Calculated properties

Formula, Space group, Functional, abs(CQ) for Pd [MHz], Highest ν_NQR(Pd) [MHz], Al-site Vzz [×10²¹ V/m²], Al-site field-gradient asymmetry parameter, abs(CQ) for Al [MHz], Highest ν_NQR(Al) [MHz]
La2PdAl3, P63/mmc, r2SCAN, 14.5, 4.34, 1.53, 0.56, 5.43, 1.54